DFT results

| compound | space group | theory | result |
|---|---|---|---|
| AlPt2In | Cmcm | SevenNet-0 (machine-learned potential) | volume of the unit cell 286.8 Å³; number of formula units Z 4; volume per atom 17.92 Å³ |
| In4Co4BiSb3 | P-43m | DFT-PBEsol | volume of the unit cell (12 atoms) 233.5 Å³ |
| GaAl2As2P | #8 | DFT-r2SCAN | volume of the unit cell (12 atoms) 264.2 Å³ |
| CsLiMgH4 | P63mc | DFT-r2SCAN | volume of the unit cell 841.1 Å³; number of formula units Z 8 |
| Er4NiAs | #124 | DFT-PBE | volume of the unit cell (12 atoms) 287.6 Å³; volume per atom 23.97 Å³ |
| CdAgPO4 | #63 | MACE-MPA-0+D3(BJ) (machine-learned potential) | volume of the unit cell (28 atoms) 356.1 Å³; volume per atom 12.72 Å³ |
| stannite-type Cu2FeGeSe4 | - | DFT-r2SCAN | volume of the unit cell (Z = 2) 346.1 Å³; volume per atom 21.63 Å³ |
| NbRu2Mg | #225 | DFT-PBEsol | volume of the unit cell 237.8 Å³; number of atoms in the cell 16 |
| In4SbSe3 | #139 | r²SCAN+D3(BJ) | volume of the unit cell (Z = 2) 405.3 Å³ |
| RbNbS3 | Cmc21 | SevenNet-0 (machine-learned potential) | volume of the unit cell 550.6 Å³; number of formula units Z 4 |
| galena (PbS) | Fm-3m | vdW-DF2 | volume of the unit cell (8 atoms) 237.6 Å³; volume per atom 29.69 Å³ |
| EuDy2Ta2WN6 | #63 | DFT-r2SCAN | volume of the unit cell (Z = 4) 578.9 Å³ |
| InAg6Al | #123 | WC | volume of the unit cell 136.9 Å³; number of formula units Z 1 |
| BeCdGe2As4 | #82 | DFT-r2SCAN | volume of the unit cell 359.6 Å³; number of atoms in the cell 16; volume per atom 22.48 Å³ |
| Nb2CP MAX phase | - | r²SCAN+rVV10 | volume of the unit cell 108.6 Å³; number of formula units Z 2 |
| NbCuAl | #74 | DFT-r2SCAN | volume of the unit cell (12 atoms) 174.0 Å³; volume per atom 14.50 Å³ |